Calculated properties

In₂ZnCu₂S₅ (C222₁) was studied in HSE06 hybrid DFT, where its calculated E_gap equals 1.53 eV.